DFT results

GaHfNi2 in Fm-3m, No. 225 / HSE06+D3 / volume of the conventional unit cell 211.2 Å³ / number of formula units Z 4 / volume per atom 13.20 Å³